Computed values

When Co2F11Pb2Rb (Imm2, orthorhombic) is calculated with r2SCAN+U, the convex hull distance ΔE_hull is 42 meV atom⁻¹ and the ΔHf (incl. SOC) is -2.387 eV per atom.
We ran r2SCAN+rVV10 on Dy2K3PmSe6 (C2/m, monoclinic) (remark: 4f levels left out) and found that its convex hull distance ΔE_hull is 2 meV atom⁻¹ and its crystallographic density Dx is 5.07 g/cc.
When As2Cl8Rb (C2/m, monoclinic) is calculated with r2SCAN+rVV10, the convex hull distance ΔE_hull is 104 meV atom⁻¹, the cohesive energy is 2.61 eV per atom and the crystallographic density Dx is 2.62 g/cc.
When C11H8N2 (Fdd2) is calculated with r2SCAN+rVV10, the convex hull distance ΔE_hull is 242 meV atom⁻¹, the cohesive energy is 5.31 eV per atom and the crystallographic density Dx is 1.36 g/cc.
When sodium thioarsenite (P2_13, cubic) is calculated with DFT (r2SCAN), the convex hull distance ΔE_hull is 0.0 meV atom⁻¹, the cohesive energy is 3.16 eV per atom and the crystallographic density Dx is 2.57 g/cc. Measurements on it find a density of 2.47 g/cm³.
We ran DFT (r2SCAN) on Li10B14O25Cl2 (F23) and found that its convex hull distance ΔE_hull is 0.0 meV atom⁻¹, its cohesive energy is 6.01 eV per atom and its crystallographic density Dx is 2.60 g/cc.
When AcH3O12S3 (P6_3, hexagonal) is calculated with DFT (r2SCAN), the convex hull distance ΔE_hull is 0.0 meV atom⁻¹, the cohesive energy is 4.56 eV per atom, the crystallographic density Dx is 3.55 g/cc and the ΔHf (incl. SOC) is -1.740 eV per atom.
When W3Te4Se2 (P3m1) is calculated with r2SCAN+rVV10, the convex hull distance ΔE_hull is 61 meV atom⁻¹, the cohesive energy is 4.73 eV per atom, the crystallographic density Dx is 9.14 g/cc and the ΔHf (incl. SOC) is -0.191 eV per atom.